Sm$_{4}$N$_{2}$S$_{3}$ (C2/m, no. 12), T/K = 600 by DFT (r2SCAN) -> median speed (heat carriers along the worst direction) 1.7 km/s, median lifetime (heat carriers along the worst direction) 10 ps
Ga$_{2}$(HPO$_{3}$)$_{3}$ (P6$_{3}$/m, no. 176), T/K = 300 by DFT (r2SCAN) -> median speed (heat carriers along the worst direction) 1.7 km/s, median lifetime (heat carriers along the worst direction) 19 ps
W$_{3}$MoSe$_{6}$S$_{2}$ (P3m1, no. 156), T/K = 600 by r2SCAN+rVV10 -> median speed (heat carriers along the worst direction) 1.3 km/s, median lifetime (heat carriers along the worst direction) 120 ps
AgSbTeO$_{6}$ (P-31c, no. 163), T/K = 600 by DFT (r2SCAN) -> median speed (heat carriers along the worst direction) 1.1 km/s, median lifetime (heat carriers along the worst direction) 3.0 ps
PdGeO4 (C2/m), at 600 K by r2SCAN+rVV10 -> median speed (heat carriers along the worst direction) 1.6 km/s, median lifetime (heat carriers along the worst direction) 27 ps
Zr(SeO$_{3}$)$_{2}$ (P2$_{1}$/c, no. 14), T/K = 300 by DFT (r2SCAN) -> median speed (heat carriers) 1.8 km/s
Li$_{2}$B$_{10}$H$_{10}$ (P6$_{4}$22, no. 181), T/K = 300 by DFT (r2SCAN) -> median speed (heat carriers) 2.7 km/s
AlSiTe (R-3m, no. 166), T/K = 600 by r2SCAN+rVV10 -> median speed (heat carriers along the best direction) 2.1 km/s, median lifetime (heat carriers along the best direction) 23 ps
Sb3O4Cl (P2/c), at 300 K by DFT (r2SCAN) -> median speed (heat carriers along the best direction) 1.6 km/s, median lifetime (heat carriers along the best direction) 2.3 ps
WMoTe$_{3}$Se (P-6m2, no. 187), T/K = 600 by r2SCAN+rVV10 -> median speed (heat carriers along the best direction) 2.0 km/s, median lifetime (heat carriers along the best direction) 22 ps
AlSe (P-6m2), at 600 K by r2SCAN+rVV10 -> median speed (heat carriers along the best direction) 2.1 km/s, median lifetime (heat carriers along the best direction) 16 ps
FeAl2TeO8 (Cmmm), at 600 K by r2SCAN+U -> median speed (heat carriers along the worst direction) 3.1 km/s, median lifetime (heat carriers along the worst direction) 5.6 ps